Simulation summary

Within DFT-HSE06, Y2Be2SiO7 (C2/c) is found to have a calculated minimum vertical gap between the valence and conduction bands of 5.85 eV.